## KSr₂La₂BiCu₃O₁₀ [P1̄, No. 2]
r²SCAN results
unit cell volume (Z = 2): 559.0 Å³

## Hg₂SSe [R3m, No. 160]
GGA-PBEsol results
unit cell volume (hexagonal axes): 325.8 Å³
number of formula units Z: 3

## YFe₄Sn₆ [I4̄2m, No. 121]
r²SCAN results
unit cell volume: 451.7 Å³
number of formula units Z: 2

## NiAg [Cmmm, No. 65]
GGA-PBEsol results
unit cell volume: 54.70 Å³
number of formula units Z: 2